Calculated properties

ZnNi3FeRuO8 in R3m by r2SCAN+U → heat of formation -1.39 eV per atom